Calculated properties

crystal	symmetry	method	volume per atom [A^3/atom]
Tl3SbTe3	R3m	r²SCAN+rVV10	35.5